Computed values

OFR2 gives cubic HfRuCoGa intermetallic (F-43m, No. 216) a volume of the unit cell of 224.1 Å³ and a number of formula units Z of 4.